With r²SCAN, we obtain for the (010) surface of GaVO4 [Cmcm] (ending in half a plane of Ga over 2 O, from the bulk band edges) a surface electron affinity (EA) of 5.23 eV.
Calculations on a (001)-oriented La2MgO4 surface [I4/mmm] (outermost layer O, subsurface La, from the bulk band edges) with HSE yield a surface electron affinity (EA) of 1.63 eV.
With r²SCAN, we obtain for a (001)-oriented mullite-type AlBO4Pb surface (outermost layer O, subsurface Pb, B, 2 O, O and 2 Al, from the bulk band edges) a surface electron affinity (EA) of 3.87 eV.
With HSE, we obtain for a (001)-oriented AgCuGaInTe4 surface [I-4] (outermost layer a half-occupied layer of CuIn, subsurface 2 Te, from the bulk band edges) a surface electron affinity (EA) of 3.93 eV.